Computed values

KMnPuTe3 (space group P21/m) was studied in r2SCAN+rVV10, where its hull distance equals 10 meV per atom, its atomization energy per atom equals 3.75 eV per atom, its ρ equals 5.66 g cm⁻³ and its heat of formation with spin-orbit effects included equals -1.127 eV per atom.
Within DFT (r2SCAN), Mg₂In₃CrS₈ (space group R3̄m) is found to have a hull distance of 18 meV per atom, an atomization energy per atom of 3.77 eV per atom and a ρ of 3.86 g cm⁻³.
BaCdBiF (space group P4/nmm) was studied in r2SCAN+rVV10, where its hull distance equals 0.0 meV per atom, its atomization energy per atom equals 3.71 eV per atom, its ρ equals 7.54 g cm⁻³ and its heat of formation with spin-orbit effects included equals -1.952 eV per atom.
Within DFT (r2SCAN), Pb₂B₂S₅ (space group P4₁2₁2) is found to have a hull distance of 0.0 meV per atom, an atomization energy per atom of 4.25 eV per atom, a ρ of 5.37 g cm⁻³ and a heat of formation with spin-orbit effects included of -0.551 eV per atom. As measured, Pb2B2S5 (tetragonal) has a density of 5.55 g/cm³ (X-ray density).
monoclinic K₂TeBr₆ was studied in r2SCAN+rVV10, where its hull distance equals 0.0 meV per atom, its atomization energy per atom equals 2.63 eV per atom, its ρ equals 3.83 g cm⁻³ and its heat of formation with spin-orbit effects included equals -1.147 eV per atom.
Within DFT (r2SCAN), La₆BO₆N₃ (space group Cmcm) is found to have a hull distance of 0.0 meV per atom, an atomization energy per atom of 6.74 eV per atom and a ρ of 6.48 g cm⁻³. Experimentally, it has a density of 6.437 g/cm³ (orthorhombic, calculated from X-ray cell).
Ca₂NpVO₆ (space group P2₁/c) was studied in DFT (r2SCAN), where its hull distance equals 79 meV per atom, its atomization energy per atom equals 6.21 eV per atom, its ρ equals 6.11 g cm⁻³ and its heat of formation with spin-orbit effects included equals -3.198 eV per atom.
Within DFT (r2SCAN), Ru(TeO3)2 (space group P21/c) is found to have a hull distance of 39 meV per atom, an atomization energy per atom of 4.16 eV per atom, a ρ of 5.13 g cm⁻³ and a heat of formation with spin-orbit effects included of -1.052 eV per atom.